Calculated properties

Crystal, Space group, Functional, Result
Mn2Fe3Ni3, Pmm2, MEAM (force field), volume of the conventional unit cell 93.90 Å³; number of atoms in the cell 8
Y3Mn3S8, "R-3m, no. 166", r²SCAN, "volume of the conventional unit cell (hexagonal axes, 42 atoms) 968.1 Å³; volume per atom 23.05 Å³"
fct FePt, -, "PET-OMATPES (a learned potential that was trained on r2SCAN), at its own relaxed structure and not DFT's", volume of the conventional unit cell (Z = 1) 27.82 Å³
In3Ga2P5, "C2, no. 5", PBEsol, volume of the conventional unit cell 462.1 Å³; number of formula units Z 2
Na2Sr2Hg, "P4/mmm, no. 123", PBEsol, volume of the conventional unit cell 367.7 Å³; number of atoms in the cell 10
RbTlIn2Cl4, "P2/m, no. 10", vdW-DF2, volume of the conventional unit cell 291.6 Å³; number of atoms in the cell 8
Cs2MoOF5, "I4mm, no. 107", HSE06, volume of the conventional unit cell 398.3 Å³; number of atoms in the cell 18
CeRuSn, C2/m, PBEsol, volume of the conventional unit cell 264.8 Å³; number of atoms in the cell 12
Y3CuSi2Al3, "P-62m, no. 189", BLYP, volume of the conventional unit cell 181.6 Å³; number of atoms in the cell 9
Na2HgCd3Te5, "P-1, no. 2", r²SCAN, volume of the conventional unit cell 747.6 Å³; number of formula units Z 2; volume per atom 33.98 Å³
V7Cr6, "R-3m, no. 166", MACE-MPA-0 (machine-learned potential), volume of the conventional unit cell (hexagonal axes) 500.4 Å³; number of formula units Z 3
CsCl-type TiRu, -, SevenNet-l3i5 (machine-learned potential), volume of the conventional unit cell (2 atoms) 29.34 Å³
SnSiO4, "Cmmm, no. 65", LDA, volume of the conventional unit cell 117.0 Å³; number of formula units Z 2
In2Hf2O7, "C2/m, no. 12", PBE, volume of the conventional unit cell (Z = 2) 341.6 Å³; volume per atom 15.53 Å³
Na5Sc3Mo2O10, "C2/m, no. 12", r²SCAN, volume of the conventional unit cell 454.8 Å³; number of atoms in the cell 40
NbSn2, "Fddd, no. 70", PET-MAD-S 1.6 (machine-learned potential), volume of the conventional unit cell (48 atoms) 1077 Å³
Sr3CoC3N3, "P63/m, no. 176", r2SCAN+rVV10, volume of the conventional unit cell (20 atoms) 347.4 Å³
MgTa2N4, "Cmcm, no. 63", HSE06, volume of the conventional unit cell (Z = 4) 309.1 Å³; volume per atom 11.04 Å³
Be2Zn4Se2Te3S, "Cm, no. 8", PET-OMat-S (machine-learned potential), volume of the conventional unit cell 567.6 Å³; number of atoms in the cell 24
MgGeO3, "P21/m, no. 11", PET-MAD-S 1.6+D3(BJ) (machine-learned potential), volume of the conventional unit cell 119.2 Å³; number of formula units Z 2
Rb2NbSbO6, "P21/m, no. 11", r²SCAN, volume of the conventional unit cell 371.8 Å³; number of atoms in the cell 20; volume per atom 18.59 Å³
Ga4P3As, "P3m1, no. 156", PET-OMAD-S (machine-learned potential), volume of the conventional unit cell (8 atoms) 165.9 Å³
W2Si, "Fddd, no. 70", r²SCAN, volume of the conventional unit cell (Z = 16) 691.2 Å³
BaSrMgB2S6, Cm, PET-MAD-S 1.6 (machine-learned potential), volume of the conventional unit cell (Z = 2) 481.3 Å³
BaZnAsF, "P4/nmm, no. 129", r2SCANh, volume of the conventional unit cell (Z = 2) 171.2 Å³; volume per atom 21.40 Å³
K2ScH5, "P4/mmm, no. 123", HSE06, volume of the conventional unit cell 157.8 Å³; number of atoms in the cell 8
magnesite (MgCO3), "R-3c, no. 167", r²SCAN, "volume of the conventional unit cell (hexagonal axes, Z = 6) 276.9 Å³; volume per atom 9.230 Å³"
PbSnTe2, "R-3m, no. 166", BEEF-vdW, volume of the conventional unit cell (hexagonal axes) 847.9 Å³; number of formula units Z 6
Cd2ZnSe3, "P31m, no. 157", Stillinger-Weber (force field), volume of the conventional unit cell 311.4 Å³; number of atoms in the cell 12
MgZn2Se3, "I-4m2, no. 119", PBEsol, volume of the conventional unit cell (12 atoms) 283.7 Å³
Al3InAsSb3, "R3m, no. 160", PBEsol, volume of the conventional unit cell (hexagonal axes) 689.3 Å³; number of formula units Z 3
CaMg2N2, "P-3m1, no. 164", HSE06, volume of the conventional unit cell (Z = 1) 65.20 Å³